Compound; Space group; Method; Remark; Result; experiment
ULiSiO5; P21/c; r²SCAN; -; "largest atomic moment 0.89 μB; magnetisation 0.00 T; lead of parallel spins over the best other order -3.8 meV per magnetic atom"; -
CrLiS2; Pnnm; r²SCAN+rVV10; -; "largest atomic moment 2.68 μB; magnetisation 0.00 T; lead of parallel spins over the best other order -15.3 meV per magnetic atom"; CrLiS2 (P-3m1): ordered moment 2.26 μB (for Cr, powder neutron diffraction)
FeGa2O7P; Cm; r²SCAN+U; -; "largest atomic moment 3.91 μB; magnetisation 0.00 T; lead of parallel spins over the best other order -9 meV per magnetic atom"; -
TaBa2AgO6; Fm-3m; r²SCAN; -; "largest atomic moment 0.64 μB; magnetisation 0.00 T; lead of parallel spins over the best other order -113 meV per magnetic atom"; -
shandite Sn2Rh3S2; R-3m; r²SCAN; the magnetic order is undecided; "largest atomic moment 0.15 μB; magnetisation 0.05 T; size of the spin polarisation at Fermi level 5 %; lead of parallel spins over the best other order 3 meV per magnetic atom"; -
Gd2CBr; R-3m; r²SCAN; -; "largest atomic moment 7.04 μB; magnetisation 1.98 T; size of the spin polarisation at Fermi level 25 %; lead of parallel spins over the best other order 5 meV per magnetic atom"; -
HfTeI; P-1; r²SCAN+rVV10; -; "largest atomic moment 0.25 μB; magnetisation 0.00 T; size of the spin polarisation at Fermi level 0.0 %; lead of parallel spins over the best other order -17.7 meV per magnetic atom"; -
Co4Li2O5; I-4m2; r²SCAN; -; "largest atomic moment 2.31 μB; magnetisation 0.00 T; lead of parallel spins over the best other order -118 meV per magnetic atom"; -
UPaBaO6; P42/mmc; r²SCAN+U; the magnetic order is undecided; "largest atomic moment 0.91 μB; magnetisation 0.07 T; lead of parallel spins over the best other order 0.0 meV per magnetic atom"; -
Mn3Sb; I4/mmm; PBE; -; "largest atomic moment 3.05 μB; magnetisation 0.22 T; size of the spin polarisation at Fermi level 19 %; lead of parallel spins over the best other order -127 meV per magnetic atom"; -
Heusler AlTiFe2; -; r²SCAN; -; "largest atomic moment 0.79 μB; magnetisation 0.23 T; size of the spin polarisation at Fermi level 93 %; lead of parallel spins over the best other order 26 meV per magnetic atom"; AlTiFe2 (phase not stated): saturation moment per atom 0.0275 μB (4.2 K)
CuFe2Si; F-43m; r²SCAN; -; "largest atomic moment 2.74 μB; magnetisation 0.00 T; size of the spin polarisation at Fermi level 0.0 %; lead of parallel spins over the best other order -23 meV per magnetic atom"; -
CoO2H2; C2/m; r²SCAN+rVV10; the magnetic order is undecided; "largest atomic moment 2.57 μB; magnetisation 0.39 T"; -
V2KF6; P4/mmm; r²SCAN; the magnetic order is undecided; "largest atomic moment 1.86 μB; magnetisation 0.46 T; size of the spin polarisation at Fermi level 100 %; lead of parallel spins over the best other order 2 meV per magnetic atom"; -
AlGaFe6; P4/mmm; r²SCAN; -; "largest atomic moment 2.59 μB; magnetisation 1.75 T; size of the spin polarisation at Fermi level 46 %; lead of parallel spins over the best other order 147 meV per magnetic atom"; -
Ni9O10; C2/m; r²SCAN+U; the magnetic order is undecided; "largest atomic moment 1.67 μB; magnetisation 0.00 T; size of the spin polarisation at Fermi level 100 %; lead of parallel spins over the best other order -63 meV per magnetic atom"; -
Cu2CrO4; I41/amd; r²SCAN; -; "largest atomic moment 1.06 μB; magnetisation 0.00 T; size of the spin polarisation at Fermi level 100 %"; -
SnAuRb2; Cmcm; r²SCAN; -; "largest atomic moment 0.04 μB; magnetisation 0.01 T; size of the spin polarisation at Fermi level 11 %"; -
AlMn2RbO6; C2/m; r²SCAN+rVV10; the magnetic order is undecided; "largest atomic moment 2.55 μB; magnetisation 0.50 T; lead of parallel spins over the best other order 0.0 meV per magnetic atom"; -
Cr3Mn3Se8; R-3m; r²SCAN+rVV10; -; "largest atomic moment 4.20 μB; magnetisation 0.89 T; size of the spin polarisation at Fermi level 100 %; lead of parallel spins over the best other order 7 meV per magnetic atom"; -
VMn2F6; P-31m; HSE06; -; "largest atomic moment 4.28 μB; magnetisation 0.71 T; lead of parallel spins over the best other order -10 meV per magnetic atom"; -
GdHfOs2; Fm-3m; r²SCAN; -; "largest atomic moment 7.03 μB; magnetisation 1.13 T; size of the spin polarisation at Fermi level 11 %; lead of parallel spins over the best other order 6 meV per magnetic atom"; -
RuPd2Be2; I4/mmm; r²SCAN; -; "largest atomic moment 0.49 μB; magnetisation 0.12 T; size of the spin polarisation at Fermi level 25 %; lead of parallel spins over the best other order 0.0 meV per magnetic atom"; -
Mn2NaRbO4; Pmn21; r²SCAN+U+rVV10; -; "largest atomic moment 3.31 μB; magnetisation 0.00 T; lead of parallel spins over the best other order -54 meV per magnetic atom"; -